1. MnKCs2F6 [I4/mmm]: r2SCAN+U quadrupole coupling size (K) 1.86 MHz, highest NQR line (K) 0.932 MHz, field gradient Vzz (Mn) -8.90 ×10²¹ V/m², field gradient's asymmetry (Mn) 0.00, quadrupole coupling size (Mn) 71.0 MHz, highest NQR line (Mn) 21.3 MHz
2. PdV6Ge [Pm-3]: r2SCAN meta-GGA quadrupole coupling size (Pd) 25.7 MHz, highest NQR line (Pd) 7.70 MHz, field gradient Vzz (Ge) 0.75 ×10²¹ V/m², field gradient's asymmetry (Ge) 0.00, quadrupole coupling size (Ge) 3.56 MHz, highest NQR line (Ge) 0.594 MHz
3. YPS [P4/nmm]: r2SCAN meta-GGA quadrupole coupling size (S) 3.08 MHz, highest NQR line (S) 1.54 MHz
4. Ga3Sc10Ge3 [P-62m]: r2SCAN meta-GGA quadrupole coupling size (Ge) 40.9 MHz, highest NQR line (Ge) 6.82 MHz
5. SrMo2O2(P2O7)2 [P21/c]: r2SCAN+U quadrupole coupling size (Mo) 1.14 MHz, highest NQR line (Mo) 0.310 MHz
6. KCoRhF6 [P312]: r2SCAN+U quadrupole coupling size (Co) 98.3 MHz, highest NQR line (Co) 21.1 MHz, field gradient Vzz (Rh) -2.07 ×10²¹ V/m², field gradient's asymmetry (Rh) 0.00, field gradient Vzz (F) 12.7 ×10²¹ V/m², field gradient's asymmetry (F) 0.65
7. UCs2S2F2 [C2/m]: r2SCAN+rVV10 quadrupole coupling size (S) 0.878 MHz, highest NQR line (S) 0.449 MHz, field gradient Vzz (F) 1.81 ×10²¹ V/m², field gradient's asymmetry (F) 0.37
8. LiEuBr4 [I41/a]: r2SCAN+rVV10 quadrupole coupling size (Br) 72.8 MHz, highest NQR line (Br) 38.7 MHz
9. perovskite calcium zirconium sulfide: r2SCAN meta-GGA quadrupole coupling size (Zr) 8.02 MHz, highest NQR line (Zr) 2.20 MHz
10. TaTiTe4 [C2/m]: r2SCAN+rVV10 quadrupole coupling size (Ta) 1358 MHz, highest NQR line (Ta) 290 MHz
11. CsTl2LaCl6 [R3]: r2SCAN+rVV10 quadrupole coupling size (La) 6.68 MHz, highest NQR line (La) 1.43 MHz
12. Cr2Sr2O7 [C2/m]: r2SCAN+U quadrupole coupling size (Cr) 13.8 MHz, highest NQR line (Cr) 7.79 MHz
13. MgLi2SbS4 [Imma]: r2SCAN meta-GGA quadrupole coupling size (Sb) 117 MHz, highest NQR line (Sb) 34.4 MHz
14. Sn2InPt2RuY3 [Amm2]: r2SCAN meta-GGA quadrupole coupling size (In) 87.5 MHz, highest NQR line (In) 14.5 MHz, field gradient Vzz (Sn) 1.11 ×10²¹ V/m²
15. CaRb2P2O6 [R-3m]: r2SCAN meta-GGA quadrupole coupling size (Ca) 1.08 MHz, highest NQR line (Ca) 0.232 MHz, field gradient Vzz (P) -0.81 ×10²¹ V/m², field gradient's asymmetry (P) 0.00, field gradient Vzz (O) 7.61 ×10²¹ V/m², field gradient's asymmetry (O) 0.26
16. MoRbH2Cl8 [P-1]: r2SCAN+U+rVV10 quadrupole coupling size (Mo) 6.91 MHz, highest NQR line (Mo) 1.89 MHz, field gradient Vzz (H) 2.19 ×10²¹ V/m², field gradient's asymmetry (H) 0.01, quadrupole coupling size (H) 0.151 MHz, highest NQR line (H) 0.114 MHz
17. Cs3Ge2BO7 [C2/c]: r2SCAN meta-GGA quadrupole coupling size (B) 0.122 MHz, highest NQR line (B) 0.066 MHz
18. AcSiBO5 [P3_121]: r2SCAN meta-GGA quadrupole coupling size (B) 0.448 MHz, highest NQR line (B) 0.240 MHz
19. BaNi2Cu3 [Cmcm]: r2SCAN meta-GGA quadrupole coupling size (Ni) 2.01 MHz, highest NQR line (Ni) 1.12 MHz
20. tetragonal perovskite barium titanate: r2SCAN meta-GGA quadrupole coupling size (Ti) 11.2 MHz, highest NQR line (Ti) 2.40 MHz
21. Ni2Zr3Hf2 [C2/m]: r2SCAN meta-GGA quadrupole coupling size (Ni) 22.6 MHz, highest NQR line (Ni) 11.7 MHz
22. Bi5InCa2 [Cmmm]: r2SCAN+rVV10 quadrupole coupling size (In) 67.6 MHz, highest NQR line (In) 11.2 MHz
23. Tl3Sc2CrSe6 [C2/m]: r2SCAN+rVV10 quadrupole coupling size (Cr) 3.23 MHz, highest NQR line (Cr) 1.80 MHz
24. AlSc2Ge2 [Immm]: r2SCAN meta-GGA quadrupole coupling size (Al) 6.47 MHz, highest NQR line (Al) 1.75 MHz, field gradient Vzz (Ge) 10.0 ×10²¹ V/m², field gradient's asymmetry (Ge) 0.60, quadrupole coupling size (Ge) 47.6 MHz, highest NQR line (Ge) 7.69 MHz
25. LiZnAsO4·H2O [Pna21]: r2SCAN meta-GGA quadrupole coupling size (Zn) 7.25 MHz, highest NQR line (Zn) 2.16 MHz, field gradient Vzz (As) -2.15 ×10²¹ V/m², field gradient's asymmetry (As) 0.55, quadrupole coupling size (As) 16.2 MHz, highest NQR line (As) 8.49 MHz
26. SrPt3Ga4 [P4/mmm]: r2SCAN meta-GGA quadrupole coupling size (Ga) 5.68 MHz, highest NQR line (Ga) 2.88 MHz
27. VSrHTeO6 [P2_1/c]: r2SCAN meta-GGA quadrupole coupling size (V) 3.88 MHz, highest NQR line (V) 0.789 MHz, field gradient Vzz (H) 2.97 ×10²¹ V/m², field gradient's asymmetry (H) 0.15, quadrupole coupling size (H) 0.205 MHz, highest NQR line (H) 0.162 MHz
28. MoTa2Sr3O9 [P-3m1]: r2SCAN+U quadrupole coupling size (Mo) 0.255 MHz, highest NQR line (Mo) 0.077 MHz
29. Ru2EuAs2 [I4/mmm]: r2SCAN meta-GGA quadrupole coupling size (Ru) 28.2 MHz, highest NQR line (Ru) 8.45 MHz, field gradient Vzz (As) 6.62 ×10²¹ V/m², field gradient's asymmetry (As) 0.00, quadrupole coupling size (As) 49.8 MHz, highest NQR line (As) 24.9 MHz
30. InPbRbBr6 [P-31c]: r2SCAN+rVV10 quadrupole coupling size (Br) 160 MHz, highest NQR line (Br) 88.0 MHz
31. In2GeS4 [C2/m]: r2SCAN meta-GGA quadrupole coupling size (Ge) 5.33 MHz, highest NQR line (Ge) 0.834 MHz
32. AlMgCa3 [Pm-3m]: r2SCAN meta-GGA quadrupole coupling size (Al) 11.1 MHz, highest NQR line (Al) 3.33 MHz